Computed values

LiRhAl2 (space group Fm-3m), (1 1 1) surface plane, another cut by r²SCAN+rVV10 -> E_surf 1.6 J/m^2